First-principles data

tetragonal Hf8Ru3Au [P4/mmm] / r²SCAN (remark: doubtful) / C12 73.85 GPa
Mn2AlGa [P4/mmm] / r²SCAN / C12 101.5 GPa / C13 70.89 GPa / C33 165.7 GPa / C44 106.2 GPa / largest on-site spin moment 2.941 μB / Poisson's ratio (Hill) 0.204
tetragonal CoPt2Cu [P4/mmm] / GGA-PBEsol / C12 125.7 GPa / C13 191.3 GPa / C33 299.2 GPa / C44 123.9 GPa / largest on-site spin moment 1.976 μB / Poisson's ratio (Hill) 0.314
tetragonal FeRhCu2 [P4/mmm] / r²SCAN / C12 183.9 GPa / C13 152.6 GPa / C33 232.6 GPa / C44 100.0 GPa / largest on-site spin moment 3.336 μB / Poisson's ratio (Hill) 0.346
hexagonal ordered Ta0.5Nb0.5B2 [P6/mmm], 1 + 1 superlattice / BEEF-vdW (remark: doubtful) / C12 134.2 GPa
Hf2MnRu [Fm-3m] / GGA-PBEsol / C12 113.5 GPa / C44 67.46 GPa / largest on-site spin moment 0.474 μB / Poisson's ratio (Hill) 0.308 / longitudinal acoustic velocity (polycrystalline average) 4.773 km s⁻¹ / polycrystalline transverse sound velocity 2.513 km s⁻¹